Computed values

Formula & Symmetry & System & Functional & Remark & Result \\
\hline
HgBeS2 & Pna2_1 & Al on the Be site (AlBe) & r2SCAN with HSE06 band edges & - & (+/0) thermodynamic transition level above the valence band edge 2.56 eV; (+/0) thermodynamic transition level below the conduction band edge 0.02 eV \\
delafossite YCuO2 & R-3m & Zr on the Y site (ZrY) & DD-RSH-CAM & - & (+/-) thermodynamic transition level above the valence band edge 3.90 eV; (+/-) thermodynamic transition level below the conduction band edge 1.10 eV \\
ZnV2O6 & Pbcn & V vacancy & r2SCAN with HSE06 band edges & - & (0/-) thermodynamic transition level above the valence band edge 2.05 eV; (0/-) thermodynamic transition level below the conduction band edge 1.46 eV; (-/2-) thermodynamic transition level above the valence band edge 2.31 eV; (-/2-) thermodynamic transition level below the conduction band edge 1.20 eV; (4-/5-) thermodynamic transition level above the valence band edge 3.26 eV; (4-/5-) thermodynamic transition level below the conduction band edge 0.24 eV \\
BiSbTe3 & P2/m & Ta on the Bi site (TaBi) & r2SCAN+rVV10 with HSE06 band edges & further charges may be stable & (2+/+) thermodynamic transition level above the valence band edge 0.37 eV; (2+/+) thermodynamic transition level below the conduction band edge 0.27 eV; (+/0) thermodynamic transition level above the valence band edge 0.51 eV; (+/0) thermodynamic transition level below the conduction band edge 0.12 eV \\